Calculated properties

Crystal; Symmetry; Case; Method; Remark; Surface energy σ [J/m²]
cubic silver arsenate (1 0 0); P-43n, cubic; -; r2SCAN; -; 0.46
Ca2AgSi3; Fmmm; (111) surface, ending in AgSi over 2 Ca; r2SCAN; -; 0.92
Cu3Sn; Pm-3m; (110) surface, ending in half a plane of Cu over CuSn; r2SCAN; -; 0.94
orthorhombic Ti2CuLa5O7S5 (1 0 1); Pnma, orthorhombic; Cu-terminated, with O beneath; r2SCAN; -; 0.92
monoclinic Re3Nd2B6 (0 1 0); C2/c, monoclinic; -; r2SCAN; -; 2.01
cubic Ba3RaO4 (2 1 0); Pm-3m, cubic; -; r2SCAN; -; 0.56
orthorhombic CuZrGe (0 0 1); Pnma, orthorhombic; 11.0 Å thin film; HISS; doubtful: it includes the strain energy of another functional's geometry; 2.28
rhombohedral La3PbO6 (0001); R-3, rhombohedral; -; r2SCAN; -; 0.67
MoSi2-type CuHf2 (1 0 5); I4/mmm, tetragonal; -; r2SCAN; -; 2.08
triclinic SnCd31Se24S8 (1 1 0); P1, triclinic; -; r2SCAN; -; 0.31
monoclinic NbTa3Ti4Gd4Ca4O28 (0 1 1); P2/m, monoclinic; -; r2SCAN; may be polar; 1.45
monoclinic VScTe2O8 (1 0 0); P21/c, monoclinic; -; r2SCAN+rVV10; -; 0.29